DFT results

With r2SCAN + spin-orbit coupling, we obtain for YZn₃P₃ (space group P6₃/mmc) a band gap E_g including spin-orbit coupling (r2SCAN) of 0.42 eV.